{"formula": "Cd3HgS3Te", "sg": "R3m", "xc": "r²SCAN", "conduction-band effective mass [m0]": 0.09}
{"formula": "orthorhombic SeO2", "sg": "Pmc2_1", "case": "(010)-plane biaxial strain: -1%", "xc": "rev-vdW-DF2", "remark": "doubtful: it relaxed to a cell whose proportions differ from the given one's by over 8%", "conduction-band effective mass [m0]": 0.95}
{"formula": "Sr5RhCl5", "sg": "C2/m", "xc": "r²SCAN+rVV10", "conduction-band effective mass [m0]": 2.60}
{"formula": "monoclinic FrInS2", "sg": "C2/c", "xc": "r²SCAN+rVV10", "conduction-band effective mass [m0]": 0.29}
{"formula": "tetragonal Ga4C2SSe", "sg": "I-4", "xc": "GGA-PBEsol", "remark": "doubtful: two programs disagree under PBEsol", "conduction-band effective mass [m0]": 0.30}
{"formula": "tetragonal HfZrN2O", "sg": "I4mm", "xc": "BEEF-vdW", "remark": "doubtful", "conduction-band effective mass [m0]": 0.37}
{"formula": "monoclinic MgCd2BeS4", "sg": "Pm", "xc": "AM05+U+SOC", "conduction-band effective mass [m0]": 0.21}
{"formula": "orthorhombic K2LiP", "sg": "Cmcm", "xc": "r²SCAN+rVV10", "conduction-band effective mass [m0]": 0.24}
{"formula": "monoclinic C3H9BrSn", "sg": "P2_1/m", "xc": "HLE17", "remark": "doubtful", "conduction-band effective mass [m0]": 0.90}
{"formula": "monoclinic Pb3MnBr6Cl2", "sg": "C2/m", "xc": "r²SCAN+U+rVV10", "conduction-band effective mass [m0]": 0.57}
{"formula": "monoclinic CuCdInS3", "sg": "Cm", "xc": "TASK", "conduction-band effective mass [m0]": 0.18}
{"formula": "ZnTcF6", "sg": "P-31c", "xc": "r²SCAN", "conduction-band effective mass [m0]": 14.00}
{"formula": "orthorhombic Ga4AlSb2As3", "sg": "Imm2", "xc": "GGA-PBEsol", "remark": "doubtful: the gap is so narrow that the bands may be inverted", "conduction-band effective mass [m0]": 0.02}
{"formula": "orthorhombic ScPaS3", "sg": "Cmcm", "xc": "r²SCAN", "conduction-band effective mass [m0]": 4.00}
{"formula": "KSbS", "sg": "P21/m", "xc": "LDA", "conduction-band effective mass [m0]": 0.18}
{"formula": "orthorhombic BaSnSi2O6", "sg": "Cmcm", "xc": "r²SCAN", "conduction-band effective mass [m0]": 0.82}